DFT results

[r2SCAN+rVV10] C14H14N2O3 (P-1): conduction-band effective mass = 3.90 m₀
[r2SCAN+U] MgCoGeO4 (Imma): conduction-band effective mass = 0.38 m₀
[DFT-PBEsol] β-NaFeO2-type magnesium silicon nitride, uniaxial ε_[001] = +1.6%, ε⊥ = 0: conduction-band effective mass = 0.35 m₀
[DFT-PBEsol] Ag2SiTe3 (Cmc21): conduction-band effective mass = 0.07 m₀